| formula | symmetry | method | result |
|---|---|---|---|
| KTiCl3 | C2/m | r2SCAN+U | cell volume (20 atoms) 527.8 Å³ |
| KNaMg2As2 | P4mm | r2SCAN | cell volume 149.9 Å³; number of atoms in the cell 6 |
| AuIr5S8 | F-43m | r2SCAN | cell volume (Z = 4) 990.1 Å³ |
| CdSn5TeS5 | Cm | PBEsol | cell volume 590.0 Å³; number of formula units Z 2; volume per atom 24.58 Å³ |
| Al2Ga2N3As | Cm | r2SCAN+SOC | cell volume 213.5 Å³; number of formula units Z 2; volume per atom 13.35 Å³ |
| Hf6Rh7Ga16 | Fm-3m | r2SCAN | cell volume 1837 Å³; number of atoms in the cell 116 |
| SrCaSSe | R3m | PBEsol | cell volume (hexagonal axes, 12 atoms) 311.9 Å³; volume per atom 25.99 Å³ |
| Gd3RbTl2S6 | C2/m | PET-OMat-S (machine-learned potential) | cell volume (Z = 2) 659.8 Å³ |
| zirconium ditelluride | P6_3/mmc | rev-vdW-DF2 | cell volume (6 atoms) 184.2 Å³ |
| KMgAs | P63mc | PBEsol | cell volume 194.2 Å³; number of formula units Z 2; volume per atom 32.37 Å³ |
| MgRh2In | P4/mmm | HSE06 | cell volume (4 atoms) 62.02 Å³; volume per atom 15.51 Å³ |
| Ti4Mg3 | P6/mmm | SCAN | cell volume (Z = 1) 130.2 Å³; volume per atom 18.60 Å³ |
| Pb2La2ZnW2O12 | R-3 | r2SCAN | cell volume (hexagonal axes, 57 atoms) 749.1 Å³; volume per atom 13.14 Å³ |
| BeThN2 | Pna21 | r2SCAN | cell volume 244.0 Å³; number of formula units Z 4 |
| La2AgAl7 | P4mm | PET-OMAD-S (machine-learned potential) | cell volume (10 atoms) 205.0 Å³ |
| ZrNbSn | I4/mmm | PBEsol | cell volume 247.5 Å³; number of atoms in the cell 12 |